According to r2SCAN+D3(BJ)-ATM, a neutral Ti monovacancy in Al2Ti6N (space group Fm-3m) (36-atom cell, from the pure elements) has an E_f of 2.64 eV.